As2Cr3Fe3Ge (P-62m, hexagonal)
functional: r2SCAN with spin–orbit coupling
MAE/V: -1.27 MJ/m³
MCA energy: -0.17 meV per magnetic atom
magnetization due to electron spin: 0.41 T